{"formula": "Li2Au2Si", "sg": "C2/m", "xc": "r²SCAN", "volume [Å³/atom]": 15.5}
{"formula": "BaTi₃Bi₅", "sg": "P6/mmm", "xc": "r²SCAN", "volume [Å³/atom]": 29.1}
{"formula": "Mo₂SiSe₆", "sg": "P2", "xc": "r²SCAN+D4", "volume [Å³/atom]": 26.2}
{"formula": "CdS2O7", "sg": "C2", "xc": "r²SCAN", "volume [Å³/atom]": 14.0}